DFT results

Formula, Space group, System, Method, Result, lab value
CdTlSbBr6, P312, "neutral bromine self-interstitial, 27-atom cell, from the pure elements", DFT (r2SCAN), formation enthalpy 0.68 eV, -
GaAgFr2Cl6, Fm-3m, -, r²SCAN+rVV10 shifted to the HSE06 gap, α_dir(589 nm) 0.00 per μm; limiting efficiency of a 0.5-micrometre-thick solar cell based on the direct absorption spectrum 5.5 %, -
potassium fluoroselenite, P21/m, p-type transport, HSE06+SOC, peak relaxation-time-normalized power factor at 300 K 12 ×10¹⁰ W/(m K² s); peak relaxation-time-normalized power factor at 600 K 23 ×10¹⁰ W/(m K² s); peak relaxation-time-normalized power factor at 900 K 29 ×10¹⁰ W/(m K² s), -
AlNi4La2Si, P-3m1, -, DFT (r2SCAN), elastic stiffness constant C11 174 GPa; elastic stiffness constant C12 77.4 GPa; elastic stiffness constant C13 68.5 GPa; elastic stiffness constant C33 131 GPa; elastic stiffness constant C44 18.1 GPa; elastic stiffness constant C14 1.2 GPa, -
Rb2ZnPdF6, Fm-3m, -, DFT (r2SCAN), energy above the ground-state hull 13 meV/atom; cohesive energy of the solid 3.70 eV atom⁻¹; theoretical density 5.08 g/cm³, -
V3RbO8, P21/m, -, DFT (r2SCAN), magnetization M 0.00 μB per atom, -
TiLaSi2O7, C2, -, r²SCAN+U, electron density-of-states effective mass 7.2 m0; conduction-band effective DOS at 300 K 4.9e+20 cm⁻³; energy offset of the next same-spin conduction band 0.06 eV; energy separation to the opposite-spin conduction band minimum 0.56 eV; effective mass of a hole (m*h) 36 m0; density-of-states mass md* for holes 18 m0, -
NbSi2C3, Imm2, -, DFT (PBEsol), "near-Fermi-level density of states (DOS, window half-width ≈ 0.2 eV) 0.398 states/eV per atom; VRH shear modulus G 85.26 GPa; VRH Young's modulus 224.7 GPa; VRH Poisson's ratio 0.318; vL (polycrystal) 8.463 km s⁻¹; S-wave velocity of the polycrystalline material 4.372 km s⁻¹", -
TiTa2B4, Immm, -, DFT (r2SCAN), theoretical density 10.65 g/cm³; decomposition energy (negative if stable) 15 meV/atom; cohesive energy of the solid 7.45 eV atom⁻¹; total DOS at the Fermi energy 0.18 per eV per atom, -
RuLaAsN, P4/nmm, 99Ru Mössbauer resonance, DFT (r2SCAN), Ru isomer shift δ (vs. Ru metal) -0.53 mm/s; quadrupole coupling eQV_zz at the Ru site 0.28 mm/s; main component Vzz of the EFG tensor at Ru 3.61 ×10²¹ V/m²; EFG asymmetry parameter η at the Ru site 0.00, -
calcium carbide, I4/mmm, -, RPBE, ΔHf 0.00 eV atom⁻¹, formation enthalpy -59.1 kJ/mol (298 K)
RbHTeOF4, C2/c, -, DFT (r2SCAN), ΔHf -2.19 eV atom⁻¹, -
Sn5Fe10Nb3Ti2, Immm, -, DFT (r2SCAN), ΔHf -0.07 eV atom⁻¹, -
YSbS3, P21/m, -, PET-OMAD-S (machine-learned potential), bulk modulus B 62 GPa, -
NdCsS2, R-3m, p-type transport, hybrid DFT (HSE06), peak relaxation-time-normalized power factor at 300 K 15 ×10¹⁰ W/(m K² s); peak relaxation-time-normalized power factor at 600 K 42 ×10¹⁰ W/(m K² s); peak relaxation-time-normalized power factor at 900 K 63 ×10¹⁰ W/(m K² s), -
CaScHf2N4, Imma, -, DFT (r2SCAN), main component Vzz of the EFG tensor at Ca 1.11 ×10²¹ V/m²; EFG asymmetry parameter η at the Ca site 0.35; Ca quadrupolar coupling constant CQ (absolute value) 1.10 MHz; highest Ca NQR frequency 0.232 MHz; main component Vzz of the EFG tensor at Sc 0.80 ×10²¹ V/m²; EFG asymmetry parameter η at the Sc site 0.42, -
In2CuLiTe4(110) surface, I-4, -, r²SCAN+rVV10, surface energy γ 0.44 J/m2, -
FeCa4N4(001) surface, Ibca, "N-terminated, with 2 Ca beneath", DFT (r2SCAN), surface energy γ 1.11 J/m2, -
Pt8PdRh4, C2/m, -, r²SCAN+SOC, theoretical maximum energy product 36 kJ/m³; magnetization due to electron spin 0.43 T, -
protactinium tetrachloride, -, "(001)-oriented slab, about 8 Å thick, with I for the outermost Cl", HISS, maximum site-projected spin moment 0.897 μ_B, -
KHgPdF6, C2, -, DFT (r2SCAN), Bader partial charge averaged over K sites 0.92 e; Bader partial charge averaged over Hg sites 1.32 e; Bader partial charge averaged over Pd sites 1.61 e; Bader partial charge averaged over F sites -0.64 e, -
Pt3Pd3Ta2Mg4, P4/mmm, 1 + 1 superlattice, TM, "near-Fermi-level density of states (DOS, window half-width ≈ 0.4 eV) 0.449 states/eV per atom", -
Al2Zn3Au8, Cmmm, -, DFT (r2SCAN), interband ε2 at 0.5 eV 89; interband ε2 at 0.75 eV 55; interband ε2 at 1 eV 42; interband ε2 at 1.25 eV 33; interband ε2 at 1.5 eV 25; interband ε2 at 2 eV 14, -
FeMnSrP2, I-4m2, -, DFT (r2SCAN), average spin moment ms per Mn site including the moments it induces 3.63 μ_B; average spin moment ms per Fe site including the moments it induces 2.65 μ_B, -